Simulation summary

HfTaPd10 in C2/m | r2SCAN meta-GGA | volume of the conventional unit cell 368.6 Å³ | number of formula units Z 2
Ba2In2O5 in P4/mmm | DFT (PBEsol) | cell volume 146.0 Å³ | number of atoms in the cell 9
Ca3Al2N4 in C2/c | r2SCAN meta-GGA | unit cell volume (Z = 4) 477.0 Å³
MgAlGaO4 in Imma | DFT-LDA | volume of the unit cell 275.4 Å³ | number of formula units Z 4 | volume per atom 9.838 Å³
Ca2AgIn in P4/mmm | TPSS | conventional cell volume 107.0 Å³ | number of atoms in the cell 4
Ti3O4 in I4/mmm | DFT (PBE) | conventional cell volume 141.3 Å³ | number of formula units Z 2 | volume per atom 10.09 Å³
In3NAs2 in I-4m2 | r2SCAN meta-GGA | unit cell volume (12 atoms) 281.6 Å³
MgY2Ag in P21/m | DFT (PBEsol) | conventional cell volume 199.4 Å³ | number of formula units Z 2 | volume per atom 24.93 Å³
SrMoO4 (strontium molybdate) in P4/nbm | PET-MAD-S 1.6+D3(BJ) (machine-learned potential) | cell volume (Z = 2) 172.1 Å³
Si17C18 in Cm | r2SCAN meta-GGA | conventional cell volume 1427 Å³ | number of atoms in the cell 140
Ac2FeCrO6 in R-3 | r2SCAN+U | conventional cell volume (hexagonal axes) 375.3 Å³ | number of atoms in the cell 30
WOF4 in P-1 | DFT (PBE) (remark: it relaxed far from the starting structure) | unit cell volume 484.8 Å³ | number of atoms in the cell 24
VMo2 in C2/m | r2SCAN+rVV10 | conventional cell volume 176.2 Å³ | number of atoms in the cell 12 | volume per atom 14.68 Å³
2H-niobium disulfide in P63/mmc | r2SCAN+D3(BJ) | unit cell volume (Z = 2) 115.0 Å³
AgSH (silver hydrosulfide) in R3m | r2SCAN+rVV10 | unit cell volume (hexagonal axes, 9 atoms) 148.0 Å³
cubic perovskite lead titanate | PET-OMAD-S (machine-learned potential) | unit cell volume 60.23 Å³ | number of formula units Z 1 | volume per atom 12.05 Å³
KLuSe2 in P-3m1 | DFT (PBEsol) | cell volume V (4 atoms) 109.6 Å³
CsErCdTe3 in Cmcm | r2SCAN meta-GGA | unit cell volume 909.1 Å³ | number of atoms in the cell 24
ordered Ba0.5Ca0.5CO3 in R3 | HSE06 hybrid DFT | volume of the conventional unit cell (hexagonal axes, 30 atoms) 425.4 Å³
Y3AsO6 in P-1 | r2SCAN+rVV10 | cell volume V 302.0 Å³ | number of formula units Z 2
Rb2KAuO in P4/mmm | DFT (PBE) | unit cell volume (5 atoms) 171.3 Å³ | volume per atom 34.26 Å³
LaScC2 in P2/m | r2SCAN+rVV10 | unit-cell volume 220.4 Å³ | number of formula units Z 3 | volume per atom 18.37 Å³
In5Ni in P4/mmm | OFR2 | cell volume 132.1 Å³ | number of atoms in the cell 6
MgHg2S3 in P3m1 | r2SCAN meta-GGA | cell volume V (6 atoms) 149.5 Å³